CsIn$_{3}$ [I$\bar{4}$m2] | GGA-PBEsol | unit cell volume (24 atoms) 834.7 Å³
BaMgBiH [P4/nmm] | GGA-PBEsol | conventional cell volume (8 atoms) 202.5 Å³ | volume per atom 25.32 Å³
MnAu5Sb [P4/mmm] | DFT-LDA | volume of the unit cell (Z = 1) 128.4 Å³
Cr3Si-type Nb$_{3}$Sb | MACE-MPA-0 (machine-learned potential) | unit cell volume 150.6 Å³ | number of atoms in the cell 8 | volume per atom 18.82 Å³
Ni5Pt6 [P2/m] | r²SCAN | unit cell volume (11 atoms) 153.7 Å³ | volume per atom 13.97 Å³
SrRhPb [C2/m] | r²SCAN | conventional cell volume (Z = 4) 323.5 Å³
Hf$_{3}$Zr$_{3}$AlSn [R$\bar{3}$] | r²SCAN | cell volume V (hexagonal axes) 1028 Å³ | number of formula units Z 6 | volume per atom 21.42 Å³
Y$_{2}$Pd$_{2}$Ge$_{3}$ [Cmcm] | r²SCAN | unit cell volume (28 atoms) 535.6 Å³
Zn$_{5}$CdS$_{4}$Te$_{2}$ [Cm] | Stillinger-Weber (force field) | volume of the conventional unit cell 563.4 Å³ | number of formula units Z 2
MnPbSTe [R3m] | MACE-MPA-0 (machine-learned potential) (remark: not the ground state; doubtful: it relaxed to a cell whose proportions differ from the given one's by over 8%) | unit-cell volume (hexagonal axes) 405.6 Å³ | number of formula units Z 3
VFe$_{2}$Pd$_{6}$ [Fmmm] | GGA-PBEsol (remark: doubtful) | volume of the unit cell (Z = 4) 493.4 Å³
Li$_{3}$NbO$_{4}$ [I$\bar{4}$2m] | r²SCAN | cell volume V 181.1 Å³ | number of formula units Z 2 | volume per atom 11.32 Å³
MnCd$_{2}$Ge [P$\bar{4}$2m] | GGA-PBE | unit cell volume 308.8 Å³ | number of formula units Z 4 | volume per atom 19.30 Å³
TiPt [P2$_{1}$/m] | r²SCAN | volume of the unit cell (4 atoms) 62.00 Å³ | volume per atom 15.50 Å³
CdMg$_{2}$ZnO$_{4}$ [Amm2] | GGA-PBEsol | cell volume 215.7 Å³ | number of atoms in the cell 16
HgMg$_{3}$S$_{4}$ [R3m] | GGA-PBEsol | cell volume V (hexagonal axes) 558.2 Å³ | number of formula units Z 3
Bi$_{2}$O$_{3}$ [R$\bar{3}$m] | GGA-PBE | unit cell volume (hexagonal axes, Z = 3) 304.8 Å³
LuSe [P63/mmc] | MACE-MPA-0 (machine-learned potential) | unit cell volume (Z = 4) 183.7 Å³ | volume per atom 22.96 Å³
SrAl$_{2}$S$_{4}$ [I422] | r²SCAN | volume of the conventional unit cell 331.1 Å³ | number of atoms in the cell 14
Ta$_{2}$ReOs [Fm$\bar{3}$m] | r²SCAN | conventional cell volume (16 atoms) 256.5 Å³ | volume per atom 16.03 Å³
Sn$_{3}$S$_{2}$Se [P$\bar{3}$m1] | r²SCAN | conventional cell volume (Z = 1) 152.4 Å³
Ba$_{2}$HfTiO$_{6}$ [Fm$\bar{3}$m] | GGA-PBEsol | volume of the unit cell 535.6 Å³ | number of formula units Z 4 | volume per atom 13.39 Å³
Sr$_{4}$MgIn$_{3}$ [R$\bar{3}$m] | r²SCAN | unit cell volume (hexagonal axes, Z = 3) 816.2 Å³ | volume per atom 34.01 Å³
V$_{5}$Pb [Cmmm] | GGA-PBEsol | volume of the conventional unit cell (Z = 2) 174.3 Å³